First-principles data

[r2SCAN+rVV10] Ge4TeSe3 (100) in Pmn2_1, Ge2Se2 termination above Ge2TeSe and, on the other side, Ge2TeSe termination above Ge2Se2: mean surface energy = 0.28 J/m², mean tensile surface stress averaged over directions = -0.1 N/m